Calculated properties

Nb2Mo2CN2 (space group Imm2) by PBEsol -> unit-cell volume 158.5 Å³, number of atoms in the cell 14, volume per atom 11.32 Å³
BaAg2SiSe4 (space group I-42m) by r²SCAN -> unit cell volume 420.6 Å³, number of atoms in the cell 16, volume per atom 26.29 Å³
In6WO12 (space group R-3) by HSEsol -> unit-cell volume (hexagonal axes) 682.6 Å³, number of atoms in the cell 57
ZnSnP2 (space group P-4m2) by PBEsol -> unit cell volume 88.98 Å³, number of atoms in the cell 4
ZrPtPdZn (space group Imm2) by PBEsol -> unit cell volume (8 atoms) 128.6 Å³
ferroelectric LiNbO3 by PBEsol -> cell volume V (hexagonal axes) 315.6 Å³, number of formula units Z 6
Mo2CoB2 (space group Immm) by r²SCAN -> volume of the unit cell (10 atoms) 101.4 Å³
Heusler MnCo2Sb by optB86b-vdW -> volume of the unit cell (Z = 4) 213.5 Å³
ZrTiHf2O8 (space group C222) by PBEsol -> cell volume 320.0 Å³, number of formula units Z 2
Lu4P3Sb (space group Cmmm) by HSE06 -> unit cell volume 367.2 Å³, number of formula units Z 2, volume per atom 22.95 Å³
Ba6NiCu (space group P-31c) by HSE06 -> unit cell volume 827.4 Å³, number of formula units Z 2, volume per atom 51.72 Å³
C8H14O6 (space group P21) by r2SCAN+rVV10 -> unit cell volume (Z = 2) 469.3 Å³, volume per atom 8.380 Å³
SiSn (space group P63mc) by MACE-MPA-0 (machine-learned potential) -> unit cell volume 327.8 Å³, number of formula units Z 6
RhAl (space group R-3m) by PBEsol -> conventional cell volume (hexagonal axes, Z = 3) 78.75 Å³, volume per atom 13.12 Å³
ordered Cd0.5Zn0.5PbAs2 (space group I-4) by HSE06+D3 -> cell volume V (16 atoms) 431.8 Å³
Nb2As3 (space group C2/m) by r²SCAN -> cell volume 388.6 Å³, number of atoms in the cell 20
Zr2NbMo3 (space group R-3m) by mBEEF -> volume of the unit cell (hexagonal axes) 330.1 Å³, number of atoms in the cell 18
B11 TiAg by HSE06 -> unit-cell volume (Z = 2) 69.16 Å³
MgAlF5 (space group Immm) by HSE06 -> volume of the conventional unit cell 159.7 Å³, number of formula units Z 2, volume per atom 11.41 Å³
La2IrCuC (space group P4/mmm) by r2SCAN+rVV10 -> conventional cell volume 108.0 Å³, number of formula units Z 1
GaB3N2P2 (space group P3m1) by GFN1-xTB (tight binding) -> conventional cell volume 97.90 Å³, number of atoms in the cell 8
Fe2OCl4 (space group P21/m) by r²SCAN -> unit cell volume (Z = 2) 312.3 Å³, volume per atom 22.31 Å³
LaGa3O6 (space group R3) by r²SCAN -> unit cell volume (hexagonal axes, 30 atoms) 408.0 Å³
O3-type NaCrS2 by r²SCAN -> volume of the unit cell (hexagonal axes, Z = 3) 214.3 Å³